{"compound": "Pd5AuAgIn5", "space_group": "Cm", "method": "DFT-PBEsol", "density of states within about 0.4 eV of the Fermi level [states/eV per atom]": 0.360}
{"compound": "TiS2", "system": "freestanding sheet, in-plane ε_xx = ε_yy = +3%", "method": "GFN1-xTB (tight binding)", "remark": "without LO-TO splitting", "top optical phonon [cm⁻¹]": 287}
{"compound": "Zr2Co2Ga", "space_group": "Immm", "method": "DFT-r2SCAN", "interband ε2 (0.5 eV)": 53, "interband ε2 (0.75 eV)": 44, "interband ε2 (1 eV)": 38, "interband ε2 (1.25 eV)": 33, "interband ε2 (1.5 eV)": 29, "interband ε2 (2 eV)": 20}
{"compound": "Mo3PN4", "space_group": "R3m", "method": "r2SCAN+rVV10", "energy of formation [eV per atom]": -0.6}
{"compound": "MgPt2Ni", "space_group": "Cmmm", "system": "[010], [100] shear strain component = +2.25%", "method": "mBEEF", "density of states within about 0.2 eV of the Fermi level [states/eV per atom]": 0.528, "mean Fermi velocity [10⁵ m/s]": 4.924, "spin polarisation near the Fermi level [%]": -35.71, "largest spin moment on one atom [μB]": 0.908, "energy relative to the unstrained cell [meV/atom]": 2.730, "shear stress [GPa]": 2.751}
{"compound": "OsO2F3", "space_group": "Pc", "method": "r2SCAN+rVV10", "cohesive energy with spin-orbit coupling [eV/atom]": 4.32}
{"compound": "La2MgAu4Ga3", "space_group": "P-4m2", "method": "DFT-r2SCAN", "interband ε2 (3 eV)": 9.8, "interband ε2 (5 eV)": 8.1}
{"compound": "Y2FeCo2", "space_group": "Immm", "method": "r2SCAN with spin–orbit coupling", "orbital moments (spins along c, Co) [μB]": 0.067, "orbital moments (spins along b, Co) [μB]": 0.061}
{"compound": "Zn16Si16Sb31As", "space_group": "C2", "system": "(30-1) face", "method": "DFT-r2SCAN", "remark": "may be polar", "surface energy [J/m²]": 0.7}
{"compound": "KZn2(BO3)Cl2", "space_group": "R32", "method": "DFT-r2SCAN", "thermal expansion at 300 K (a) [ppm/K]": -1.8, "thermal expansion at 300 K (b) [ppm/K]": -1.8, "thermal expansion at 300 K (c) [ppm/K]": 35.0}
{"compound": "CaF2-type CoSi2", "system": "(111) face, spin polarization neglected", "expt.": "CoSi2 (Fm-3m): work function = 4.4 eV", "method": "DFT-r2SCAN", "work function [eV]": 5.2}
{"compound": "Y3ScO6", "space_group": "Cmc2_1", "system": "zirconium-on-scandium substitution", "method": "r2SCAN with HSE06 band edges", "zero phonon line (hole capture at charge 0) [eV]": 4.44, "relaxation energy (hole capture at charge 0) [eV]": 1.12, "mean phonon energy (hole capture at charge 0) [meV]": 58, "lower bound on the Huang Rhys factor (hole capture at charge 0)": 19.3, "classical barrier to nonradiative capture (hole capture at charge 0) [eV]": 2.46, "emission peak if radiative (hole capture at charge 0) [eV]": 3.32}
{"compound": "Ag3AsO4", "space_group": "P-43n", "system": "hole transport", "method": "r2SCAN with spin–orbit coupling", "remark": "The undoped crystal's own electrons and holes change the coefficient by 10 μV/K or more up to 10²⁰ per cm³ at 300 K, up to 10²⁰ at 600 K and up to 10²¹ at 900 K, and the second set's often at heavier doping and lower temperature too. Those values, of which some even have their sign reversed, hang on the gap, and on giving electrons and holes the same relaxation time. r2SCAN usually makes a gap too narrow. HSE06 gives these bands a gap of 1.23 eV", "highest power factor over relaxation time (300 K) [×10¹⁰ W/(m K² s)]": 17, "highest power factor over relaxation time (600 K) [×10¹⁰ W/(m K² s)]": 26, "highest power factor over relaxation time (900 K) [×10¹⁰ W/(m K² s)]": 20}
{"compound": "Zr3GeO8", "space_group": "I-42m", "system": "4.5 GPa", "method": "GLLB-SC", "remark": "doubtful", "mean electron mass [electron masses]": 1.36}
{"compound": "CsLa2CuSe4", "space_group": "Cmcm", "method": "r2SCAN+rVV10", "mean Bader basin volume (Cs) [Å³]": 35.9, "mean Bader basin volume (La) [Å³]": 22.2, "mean Bader basin volume (Cu) [Å³]": 15.5, "mean Bader basin volume (Se) [Å³]": 35.9}
{"compound": "Ba2Ni2Ga", "space_group": "R-3m", "method": "r2SCAN+rVV10", "states at the Fermi level [per eV per atom]": 0.77}